Calculated properties

Compound & Space group & Case & Functional & Remark & Result \\
\hline
K2NiF4-type barium orthostannate & - & +3% uniaxial strain along [100] & r²SCAN & - & lowest q = 0 optical phonon frequency ν_opt (minus sign if imaginary) 86.00 cm-1; orientation-averaged phonon thermal conductivity at 300 K 4.963 W/(m·K); κ_L perpendicular to c at 300 K 5.335 W/(m·K); lattice thermal conductivity κ_L along c at 300 K 4.220 W/(m·K); average lattice thermal conductivity of the isotopically pure crystal at 300 K 4.984 W/(m·K) \\
Cu2ZnSiS3Se & Cm & - & PET-MAD-S 1.6+D3(BJ) (machine-learned potential) & - & lowest q = 0 optical phonon frequency ν_opt (minus sign if imaginary) 69.10 cm-1 \\
GeSiCSn & Cc, monoclinic & at 2.5 GPa & GGA-PBEsol & - & lowest q = 0 optical phonon frequency ν_opt (minus sign if imaginary) 89.68 cm-1 \\
NaScCdH₆ (sodium scandium cadmium hydride) & P6̄, hexagonal & - & GGA-PBEsol & - & lowest q = 0 optical phonon frequency ν_opt (minus sign if imaginary) 36.19 cm-1; ⟨ε_∞⟩ 6.154; mean long-wavelength refractive index 2.481; signed birefringence (n_ε − n_ω) 0.031 \\
ordered HgSe₀.₆Te₀.₄ & R3m, rhombohedral & - & MACE-MPA-0 (machine-learned potential) & - & lowest q = 0 optical phonon frequency ν_opt (minus sign if imaginary) 18.39 cm-1 \\
Ba2ScZrO6 & Fm-3m & - & GGA-PBEsol & - & lowest q = 0 optical phonon frequency ν_opt (minus sign if imaginary) 48.85 cm-1 \\
ZrNi5As & P4/mmm & - & PET-OMat-S (machine-learned potential) & - & lowest q = 0 optical phonon frequency ν_opt (minus sign if imaginary) 126.8 cm-1 \\
CoAl3 & P63/mmc & - & HSE & - & lowest q = 0 optical phonon frequency ν_opt (minus sign if imaginary) 125.0 cm-1 \\
Ba₃Bi₂N₇ (barium bismuth nitride) & I4/mmm, tetragonal & - & MACE-MPA-0 (machine-learned potential) & - & lowest q = 0 optical phonon frequency ν_opt (minus sign if imaginary) -115.2 cm-1 \\
ordered AlAs₀.₅Sb₀.₅ & P3m1, trigonal & -3.6% biaxial strain in the (10-10) plane & GGA-PBEsol & - & lowest q = 0 optical phonon frequency ν_opt (minus sign if imaginary) 38.94 cm-1 \\
KVCl₃ (potassium vanadium chloride) & P6₃/mmc, hexagonal & - & MACE-MPA-0 (machine-learned potential) & not the ground state & lowest q = 0 optical phonon frequency ν_opt (minus sign if imaginary) 11.58 cm-1 \\
15R-silicon carbide & - & +0.8% uniaxial strain along [11-20] & HSE & - & lowest q = 0 optical phonon frequency ν_opt (minus sign if imaginary) 169.0 cm-1 \\